Simulation summary

[r2SCAN+rVV10 shifted to the HSE06 gap] GaBr3 (P21/c): direct absorption onset at α = 1 μm⁻¹ = 4.51 eV, theoretical E_onset − Eg = 0.06 eV, direct absorption onset at α = 10 μm⁻¹ = 4.75 eV, direct absorption coefficient at 589 nm = 0.00 per μm, limiting efficiency of a 0.5-micrometre-thick solar cell based on the direct absorption spectrum = 0.0 %
[r2SCAN + SOC] Mg6HfS8 (Fm-3m), electrons: maximum power factor divided by relaxation time at 300 K = 26 ×10¹⁰ W/(m K² s), maximum power factor divided by relaxation time at 600 K = 44 ×10¹⁰ W/(m K² s), maximum power factor divided by relaxation time at 900 K = 53 ×10¹⁰ W/(m K² s)
[hybrid DFT (HSE06)] Zn4TeSe2S (R3m): E_f = -0.80 eV per atom
[DFT (r2SCAN)] SnAl₂AgBa (I4mm, tetragonal): CIE 1976 lightness = 80, CIE 1976 a* coordinate = 2, yellowness (b*) = -1, CIELAB chroma = 3
[HSEsol] Mg2Ni3As (R-3m): theoretical electronic band gap = 0.00 eV
[DFT-PBEsol] ordered Sr₀.₅Ca₀.₅Sb₂ (P1̄, triclinic), (001)-plane biaxial strain: -0.5%: atomic volume = 28.7 Å³/atom
[DFT (r2SCAN)] L10 AlMn, inner-shell 2p electrons of Mn atoms, reference: ferromagnetic MnP, in space group 62: core-level binding energy referenced to the Fermi level = 638.38 eV, BE shift = -0.32 eV, initial-state shift = -0.72 eV, screening correction to the initial-state core-level shift = 0.40 eV
[DFT (r2SCAN)] Zn₂CaSi₂ (P4/nmm, tetragonal): optical absorption per unit volume of a small spherical particle in water between 400 and 700 nm = 8.6 μm²/μm³, optical absorption per unit volume of a small spherical particle in water between 700 and 1350 nm = 6.7 μm²/μm³
[r2SCAN+rVV10] LaCmO₂Br₂ (P4mm, tetragonal): atomic volume = 20.6 Å³/atom
[DFT (r2SCAN)] ZrSi₂ (Cmmm, orthorhombic): real part of the dielectric function at 633 nm = 3.8, imaginary relative permittivity (2nk) at 633 nm = 24
[DFT (r2SCAN)] ScRh2Sn (P4/mmm): density of states at the Fermi level = 0.43 per eV per atom
[r2SCAN+rVV10] Ca₂TlNaBr₆ (R3, rhombohedral): energy separation ΔE to the next valence band = 0.59 eV